Simulation summary

* Lu6Ge4O17 (space group P2/c): an estimate of Ce³⁺'s light (r2SCAN+U ΔSCF and a learned potential's force constants, scaled to measurement) estimated energy of Ce³⁺'s 5d-4f emission 2.63 eV
* lutetium hydride oxide (space group F-43m): an estimate of Ce³⁺'s light (r2SCAN+U ΔSCF and a learned potential's force constants, scaled to measurement) estimated energy of Ce³⁺'s 5d-4f emission 2.13 eV
* Ca2HfO4 (space group Pbam): an estimate of Ce³⁺'s light (r2SCAN+U ΔSCF and a learned potential's force constants, scaled to measurement) estimated energy of Ce³⁺'s 5d-4f emission 2.56 eV